DFT results

Task: estimate the r2SCAN result for LaZnSbN (R3m).
Answer: (ρλ)_ab 14.46 10⁻¹⁶ Ω m² and ρλ figure of merit for c-axis transport 179.1 10⁻¹⁶ Ω m²

Task: estimate the r2SCAN result for TiAlC2 (P4/mmm, no. 123).
Answer: (ρλ)_ab 8.101 10⁻¹⁶ Ω m² and ρλ figure of merit for c-axis transport 7.021 10⁻¹⁶ Ω m²

Q: What does PBEsol give for Li2Zn3Al (R-3m)?
A: The (ρλ)_ab is 13.63 10⁻¹⁶ Ω m², the ρλ figure of merit for c-axis transport is 13.38 10⁻¹⁶ Ω m², the Hill-averaged Poisson ratio is 0.196, the longitudinal wave speed cL in a polycrystal is 5.254 km/s, the isotropic aggregate VS is 3.230 km/s and the Debye temperature ΘD from the average sound velocity is 424.7 K.

Task: estimate the LDA result for EuGe2-type barium disilicide.
Answer: (ρλ)_ab 22.64 10⁻¹⁶ Ω m² and ρλ figure of merit for c-axis transport 28.54 10⁻¹⁶ Ω m²